compound & symmetry & theory & result \\
\hline
InSb-IV & Cmcm, #63 & HSE06 hybrid DFT & conventional cell volume (24 atoms) 674.5 Å³ \\
Y$_{2}$TiMoCSi$_{2}$ & Cm, #8 & DFT (PBEsol) & cell volume V (14 atoms) 243.2 Å³; volume per atom 17.37 Å³ \\
RbSnS$_{2}$F & P2$_{1}$/m, #11 & WC & unit cell volume 238.5 Å³; number of atoms in the cell 10 \\
TiWGe4 & F222 & DFT (PBEsol) & unit cell volume (24 atoms) 365.0 Å³; volume per atom 15.21 Å³ \\